ordered Hg<sub>0.25</sub>Zn<sub>0.75</sub>Te [Pmn2<sub>1</sub>, No. 31], vanadium at the Zn position, 2a site at (0, 0.83, 0.5)
functional: hybrid DFT (HSE06)
ε(0/+1) − E<sub>v</sub>: 0.53 eV
E<sub>c</sub> − ε(0/+1): 1.11 eV

tetragonal Sn(100) deposited on α-SrTa<sub>2</sub>O<sub>6</sub>(100)
functional: r²SCAN+rVV10
minimum interfacial distance: 2.18 angstrom
interfacial dipole shift: 0.93 eV

CsMn<sub>2</sub>Sb<sub>2</sub>Tl [P4mm, No. 99]
functional: r²SCAN+rVV10
maximum local magnetic moment: 4.13 Bohr magnetons
spontaneous magnetization: 0.00 T
energy by which FM order is favored over the best competing order: -245 meV per magnetic atom

Ag<sub>2</sub>O<sub>7</sub>P<sub>2</sub>Pd [C2/c, No. 15], p-type conduction
functional: HSE06 with spin–orbit coupling
S (300 K, doping 1e+18 cm⁻³): 625 μV/K
S (300 K, doping 1e+19 cm⁻³): 428 μV/K
S (300 K, doping 1e+20 cm⁻³): 240 μV/K
S (300 K, doping 1e+21 cm⁻³): 93 μV/K

Ga<sub>2</sub>Te<sub>3</sub> [Imm2, No. 44]
functional: r²SCAN and r²SCAN+rVV10
optical dielectric constant: 9.66
ε<sub>ionic</sub>: 2.76
optical refractive index: 3.11
birefringence Δn: 0.026
reflectance in the transparent region below the gap: 0.263
electronic polarisability: 27.8 Å³ per formula unit

As<sub>2</sub>O<sub>2</sub>S [P1, No. 1]
functional: r²SCAN+rVV10
E<sub>f</sub>: -0.89 eV per atom

HfAgGa [P-6m2]
functional: hybrid DFT (HSE06)
cell volume per atom: 18.1 Å3/atom

sinoite (N<sub>2</sub>OSi<sub>2</sub>), complex of O on the N site and O on the N site
functional: hybrid DFT (HSE06)
remark: the host may rearrange around O_N–O_N(0)
binding energy E<sub>b</sub> (energy cost of separating the pair) for Fermi level in the middle of the gap: -0.53 eV
binding energy E<sub>b</sub> (energy cost of separating the pair) for neutral pair from neutral constituents: 2.20 eV

O<sub>2</sub>RbSc(10-14) slab [R-3m, No. 166], outermost layer O, subsurface RbSc
functional: DFT (r2SCAN)
filled surface-state level above E<sub>v</sub>: 0.18 eV
mean of the two principal surface stresses (tension positive): 1.5 N/m

YNiO3 [R-3c]
functional: r²SCAN+U
bare intraband plasma frequency ħω_p: 2.82 eV
minimum Drude plasma frequency over polarization directions: 2.77 eV
solar absorptance of an opaque sample: 71 %
luminous transmittance of a 10 nm thick film: 70 %
hyperbolic bandwidth: 0.00 eV
mean imaginary part of the interband dielectric function from 800 to 2500 nm: 5.4

I<sub>2</sub>ORb<sub>4</sub> [I4/mmm, No. 139]
functional: r²SCAN+rVV10
Rb–O nearest-neighbor distance: 2.68 angstrom
Rb–I nearest-neighbor distance: 3.72 angstrom

La<sub>7</sub>Ni<sub>16</sub> [I-42m, No. 121]
functional: DFT (r2SCAN)
magnetic moment: 0.00 μB per atom

glassy Si<sub>3</sub>N<sub>4</sub>, Fe at the Si position, site average
functional: hybrid DFT (HSE06)
remark: this method missed its lab check in oxides; a learned potential made the glass; only 3 of 6 sites gave a value
vertical CTL (0 → -1) vs. VBM: 1.47 eV
vertical (Franck–Condon) 0 → -1 transition level below the CBM: 2.60 eV

Cd<sub>5</sub>LaY<sub>4</sub> [P4/mmm, No. 123]
functional: DFT (PBEsol)
cell volume per atom: 25.7 Å3/atom

CaPd<sub>12</sub> [P6/mmm, No. 191], Cd at the Pd position (15-fold site), with 8.33% cadmium
functional: DFT (r2SCAN)
remark: doubtful
mean density of states in a window of roughly ±0.4 eV centred on E<sub>F</sub>: 1.176 states/eV per atom

In2ThCl6 [P21/c]
functional: hybrid DFT (HSE06)
theoretical smallest valence-to-conduction band separation at the same k-point: 4.40 eV
theoretical E<sub>g</sub> (with SOC): 4.24 eV
theoretical smallest direct gap including spin–orbit coupling (SOC): 4.36 eV

ordered Mg<sub>0.25</sub>Hg<sub>0.5</sub>Cd<sub>0.25</sub>Te [I-42m, No. 121], temperature: 300, grain: 20, mass of: Hg, mass: 112.4
functional: Boltzmann equation in r²SCAN, with Hg's mass set to 112.4
orientation-averaged phonon thermal conductivity at 300 K from the Boltzmann transport equation using r²SCAN and a modified mass for one element: 1.06 W m-1 K-1
r2SCAN Boltzmann-transport lattice thermal conductivity κ<sub>l</sub> along the best-conducting direction at 300 K after mass substitution on one element: 1.11 W m-1 K-1
lattice thermal conductivity along the least conductive direction at 300 K (BTE, r2SCAN, one element's atomic mass modified): 0.97 W m-1 K-1
lattice thermal conductivity anisotropy κ<sub>max</sub>/κ<sub>min</sub> at 300 K with one element's mass changed (BTE, r2SCAN): 1.14
isotopically pure average lattice thermal conductivity at 300 K (r2SCAN, BTE, one element's mass changed): 1.07 W m-1 K-1
average frequency-normalised phonon broadening at 300 K from Boltzmann transport in r2SCAN with a modified mass for one element: 4.51 %

NaO<sub>4</sub>Os [I4<sub>1</sub>/a, No. 88]
functional: DFT (r2SCAN)
convex hull distance ΔE<sub>hull</sub>: 0.0 meV atom⁻¹
cohesive energy per atom: 4.78 eV per atom
density ρ: 5.64 g/cm^3
formation energy with SOC: -1.349 eV per atom

YPd3Zn9 [C2/m]
functional: DFT (r2SCAN)
shear modulus μ: 44.1 GPa
E-modulus: 117 GPa
Poisson's ratio ν: 0.33
density ρ: 8.18 g/cm^3
bulk modulus under hydrostatic loading: 112 GPa
A^U: 0.64

Hg<sub>2</sub>Pb<sub>3</sub>S<sub>3</sub>Te<sub>2</sub> [I-4m2, No. 119]
functional: MS2
remark: doubtful
conduction-band effective mass: 0.48 m0

Fr3Cm(PO4)2 [P-3m1]
functional: hybrid DFT (HSE06)
theoretical smallest valence-to-conduction band separation at the same k-point: 5.78 eV
theoretical E<sub>g</sub> (with SOC): 5.09 eV

Zn3Ta2O8 [C2/c], (001) surface, ending in half a plane of Zn over 2 O, from the bulk band edges
functional: hybrid DFT (HSE06)
surface ionization energy: 7.89 eV

In<sub>3</sub>MoZr<sub>4</sub> [P4/mmm, No. 123]
functional: DFT (r2SCAN)
Zr 4d electron count per atom (filled states): 3.1
band center ε_4d − E<sub>F</sub> of occupied Zr states: -1.82 eV
Mo 4d electron count per atom (filled states): 5.4
band center ε_4d − E<sub>F</sub> of occupied Mo states: -1.76 eV
In 5s electron count per atom (filled states): 1.1
band center ε_5s − E<sub>F</sub> of occupied In states: -6.22 eV

C<sub>2</sub>H<sub>4</sub>LiO<sub>5</sub>P(021) slab [P2<sub>1</sub>/c, No. 14], outermost layer half a plane of H, subsurface LiO
functional: r²SCAN+rVV10
filled surface-state level above E<sub>v</sub>: 0.20 eV
onset of empty surface states below the bulk CB edge: 0.17 eV
mean of the two principal surface stresses (tension positive): 0.1 N/m

ordered Mg<sub>0.5</sub>Hg<sub>0.25</sub>Cd<sub>0.25</sub>S [I-42m, No. 121], F at the S position
functional: r²SCAN with HSE06 band edges
remark: further charges may be stable
ε(-1/+1) − E<sub>v</sub>: 1.92 eV
E<sub>c</sub> − ε(-1/+1): 0.67 eV

AuGa<sub>2</sub>Li<sub>2</sub>Mg<sub>2</sub>Pd [P-4m2, No. 115]
functional: DFT (r2SCAN)
real part of the dielectric function at 633 nm: -9.4
imaginary part of the dielectric function at 633 nm: 2.5

KLaSe<sub>2</sub> [P6<sub>3</sub>/mmc, No. 194]
functional: DFT (PBEsol)
m<sub>h</sub>* (harmonic average over directions): 1.124 m0
isotropic shear modulus μ (Hill approximation): 19.57 GPa
E<sub>VRH</sub>: 49.29 GPa
elastic stiffness coefficient c<sub>11</sub>: 67.35 GPa
elastic stiffness coefficient c<sub>12</sub>: 23.46 GPa

SrBr<sub>2</sub>·H<sub>2</sub>O [Pnma, No. 62], conduction-band electrons
functional: HSE06 with spin–orbit coupling
maximum power factor divided by relaxation time at 300 K: 2.3 ×10¹⁰ W/(m K² s)
maximum power factor divided by relaxation time at 600 K: 6.4 ×10¹⁰ W/(m K² s)
maximum power factor divided by relaxation time at 900 K: 13 ×10¹⁰ W/(m K² s)

F<sub>4</sub>NiSn [P-1, No. 2]
functional: r²SCAN+U
conduction-band effective mass: 2.20 m0

Mg<sub>2</sub>La/InP(110) contact
functional: r²SCAN with HSE06 band edges
remark: this method failed its lab check
n-type Schottky barrier: 0.08 eV
p-type Schottky barrier: 1.25 eV

melt-quenched amorphous CaZrLa (atomic ratio Ca:Zr:La = 70:20:10)
functional: DFT (r2SCAN)
remark: a learned potential made the glass; the alloy has partly unmixed; some cells are partly ordered; this method failed its lab check
total thermal conductivity at 300 K: 5.80 W m-1 K-1
electronic contribution to the thermal conductivity at 300 K: 5.44 W m-1 K-1
lattice component of the thermal conductivity at 300 K: 0.36 W m-1 K-1

cubic SrTiO<sub>3</sub>(110) with a face-centered cubic Pt(110) overlayer, fit 2
functional: r²SCAN+rVV10 with HSE06 band edges
remark: this method failed a lab check: a barrier's change between two metals on one substrate
n-type Schottky barrier: 0.868 eV
p-type Schottky barrier: 2.47 eV
measured: Pt on SrTiO3: Schottky barrier for electrons = 0.6 eV (n-type, in air)